Calculated properties

Crystal & Space group & Functional & Remark & Result \\
\hline
trigonal Ti$_{5}$S$_{6}$ & P$\bar{3}$m1 & r²SCAN+rVV10 & the magnetic order is undecided & net magnetic moment 0.00 μB/formula unit \\
rhombohedral Li$_{2}$Pb$_{2}$TeSe$_{2}$ & R$\bar{3}$m & r²SCAN+rVV10 & - & magnetic moment 0.00 μB/formula unit \\
Y2Hf4O11 & P1 & GGA-PBE & - & magnetic moment per formula unit 0.00 μB \\
rhombohedral LuFe$_{2}$O$_{4}$ & R$\bar{3}$m & r²SCAN & other calculations of this phase find no net moment & total spin moment 9.00 μB per formula unit \\